Within DFT (PBE), InAlPSb (space group P3m1) is found to have a volume of the conventional unit cell of 111.3 Å³, a number of formula units Z of 1 and a volume per atom of 27.81 Å³.